First-principles data

| Formula | Symmetry | System | Method | Remark | Result |
|---|---|---|---|---|---|
| Ti$_3$Sn | No. 221 | - | PBEsol | - | frequency of the lowest Γ-point optical mode (negative values denote imaginary frequencies) 164.0 1/cm |
| YAl | Cmcm | - | HSE06 | doubtful: it relaxed to a cell whose proportions differ from the given one's by over 8% | K$_0$ 39 GPa |
| CuMgCoF$_6$ | No. 15 | - | r²SCAN+U shifted to the HSE06 gap | - | photon energy at which the direct absorption coefficient reaches 1 μm⁻¹ 4.04 eV; calculated onset–gap separation (E$_{onset}$ − E$_{gap}$) 0.79 eV; photon energy at which the direct absorption coefficient reaches 10 μm⁻¹ 4.14 eV; 589 nm absorption coefficient due to k-conserving transitions 0.00 per μm; photovoltaic efficiency limit of a 0.5 μm film from direct optical transitions 0.0 % |
| La$_3$CuSiS$_7$ | No. 173 | S vacancy (VS), Wyckoff 6c, x = 0.12, y = 0.59, z = 0.28, in the chemical potential limit that most favors the defect | r²SCAN with HSE06 band edges | further charges may be stable | formation energy at the VBM for charge state +2 -1.16 eV; formation energy at the VBM for charge state +1 0.39 eV; formation energy at the VBM for charge state 0 1.46 eV |
| C$_{38}$H$_{18}$O$_{12}$S$_2$ | No. 2 | - | r²SCAN+rVV10 shifted to the HSE06 gap | - | refractive index at 53° from [001] at a wavelength of 589 nm 1.59; refractive index at 37° from [001] at a wavelength of 589 nm 2.42; RI at 589 nm (vibration direction 31° from b) 2.46 |
| NH$_4$VO(PO$_4$)·H$_2$O | No. 4 | - | r²SCAN+U+rVV10 | - | shear modulus μ 13.8 GPa; Young's modulus E 34.1 GPa; negative ratio of transverse to axial strain 0.23; ρ 2.43 g/cm^3; bulk modulus 8.1 GPa; universal anisotropic index 9.3 |
| Mg$_4$ZnIn$_3$ | No. 123 | - | r²SCAN | - | ω$_p$ 8.80 eV; rms Fermi velocity ⟨v_F²⟩^(1/2) 13.5 ×10⁵ m/s; ρ$_{0λ}$ product 8.93 ×10⁻¹⁶ Ω m²; ħω_p,min 8.18 eV; maximum plasma energy ħω_p 9.10 eV; resistivity × MFP along the best axis 8.54 ×10⁻¹⁶ Ω m² |
| Hf2RhPt9 | P4/mmm | - | r²SCAN | - | electronic density of states N(E$_F$) with SO coupling 0.74 per eV per atom; binding energy per atom relative to free atoms (SOC included) 6.03 eV atom⁻¹ |
| V$_3$CrRu$_4$ | No. 229 | - | WC | - | density of states within about 0.2 eV of the Fermi energy 1.185 states/eV per atom; spin polarization near the Fermi level 32.47 %; largest local magnetic moment (spin contribution) 2.327 μB |
| Mg$_2$Pt$_5$Cu | No. 139 | - | EAM (force field) | - | single-crystal elastic constant C44 75.07 GPa; ν$_{VRH}$ 0.371; polycrystalline longitudinal sound velocity 4.291 km/s; transverse elastic wave velocity in the polycrystal 1.944 km/s; elastic-constant Debye temperature T$_D$ 263.2 K |
| SrNi$_2$BiSb | No. 11 | - | r²SCAN | - | Sr 4d PDOS at E$_F$ (states/eV/Sr atom) 0.35; Ni 3d PDOS at E$_F$ (states/eV/Ni atom) 0.67; Bi 6s PDOS at E$_F$ (states/eV/Bi atom) 0.055; Bi 6p PDOS at E$_F$ (states/eV/Bi atom) 0.34; Sb 5s PDOS at E$_F$ (states/eV/Sb atom) 0.025; Sb 5p PDOS at E$_F$ (states/eV/Sb atom) 0.47 |
| Ca$_2$CdTeO$_6$ | No. 14 | at 300 kelvin | r²SCAN | - | percentage ratio of third-order to harmonic forces under classical thermal sampling 15; percent of heat-carrying phonon scattering due to four-phonon processes 18; tunnelling contribution as a percentage of thermal conductivity 21 |
| (100)-oriented Sr$_2$Ca$_2$Bi$_2$S surface | No. 139 | film 7.8 angstroms in thickness | HSE06 | - | calculated bandgap energy 0.00 eV |
| largely disordered Hf3Ir on amorphous ZrO2 with 4.5 O/nm² between them | - | - | r²SCAN with HSE06 band edges | a learned potential made the glass; doubtful | p-type barrier height 4.289 eV |
| MgSc3N | Pm-3m | neutral Mg vacancy, 35-atom cell, from the pure elements | HSE06 | doubtful: it includes the strain energy of another functional's geometry | defect formation enthalpy ΔH$_f$ 2.71 eV |
| trigonal Ge$_2$As$_2$Te$_5$ (0001)/orthorhombic BaCu$_2$Se$_2$ (100) heterointerface, lattice match 2 | - | - | r²SCAN+rVV10 with HSE06 band edges | - | valence band step from the substrate to the film 0.232 eV; conduction band step from the substrate to the film -1.01 eV |
| alpha-GeSe | No. 62 | conduction electrons | HSE06+SOC | - | thermopower S with 1e+18 carriers/cm³ at 900 K -686 μV K⁻¹; thermopower S with 1e+19 carriers/cm³ at 900 K -490 μV K⁻¹; thermopower S with 1e+20 carriers/cm³ at 900 K -295 μV K⁻¹; thermopower S with 1e+21 carriers/cm³ at 900 K -119 μV K⁻¹ |
| Ca$_6$Ga$_2$N | No. 225 | - | r²SCAN | - | reflectivity at 450 nm 37 %; reflectivity at 550 nm 46 %; reflectivity at 633 nm 45 %; reflectivity at 650 nm 45 % |
| Ba2Bi2O7 | Imma | interstitial H | HSE06 | - | trap level E$_t$ − E$_v$ (+1/0) 1.42 eV; trap depth E$_c$ − E$_t$ (+1/0) 0.01 eV |
| YScSe2 | R3m | - | PBEsol | - | single-crystal elastic constant C13 67.51 GPa; single-crystal elastic constant C33 146.2 GPa; single-crystal elastic constant C44 69.68 GPa; ν$_{VRH}$ 0.260; polycrystalline longitudinal sound velocity 5.230 km/s; transverse elastic wave velocity in the polycrystal 2.979 km/s |
| Mg4GeSi | R-3m | at 600 K | r²SCAN | - | frequency below which phonons contribute 50% of κ$_L$ 84 1/cm; frequency below which phonons contribute 90% of κ$_L$ 222 1/cm |
| Sn2NbTe6 | C2/m | - | r²SCAN+rVV10 | - | frequency of the lowest Γ-point optical mode (negative values denote imaginary frequencies) -76.83 1/cm |
| Sc$_8$InS$_4$ | No. 87 | - | r²SCAN | - | temperature coefficient of resistivity at 300 K 0.37 % per K; ρ(77 K) 8.0 μΩ cm; lowest 8 nm nanowire resistivity among the three axes at 300 K 45 μΩ cm; current-weighted carrier mean free path ℓ (300 K) 8.4 nm; Drude relaxation time at 300 K 23 fs; electron thermal conductivity k$_e$ at 300 K (WF law) 14 W m-1 K-1 |
| tetragonal AgInSe$_2$ | - | temperature: 900, bands: hse06, carriers: electrons, doping: 19 | r²SCAN's bands fitted to HSE06's (with spin-orbit coupling) | - | electronic band gap used (HSE06 hybrid functional, spin-orbit effects included) 0.88 eV |